Ac3Al2Sn2 (space group Immm) was studied in r2SCAN+rVV10, where its density equals 7.29 g/cm3, its energy relative to the most stable decomposition products equals -17 meV atom⁻¹, its E_coh equals 4.42 eV/atom and its DOS at EF equals 0.41 per eV per atom.